Simulation summary

LiSrRuF6 (space group P312) was studied in r2SCAN meta-GGA, where its lithium electric field gradient (V_zz) equals -0.01 ×10²¹ V/m², its asymmetry parameter η of the Li EFG tensor equals 0.00, its Li quadrupolar coupling constant C_Q (absolute value) equals 0.0099 MHz, its Li NQR frequency ν_NQR (highest line) equals 0.005 MHz, its strontium electric field gradient (V_zz) equals -4.90 ×10²¹ V/m² and its asymmetry parameter η of the Sr EFG tensor equals 0.00.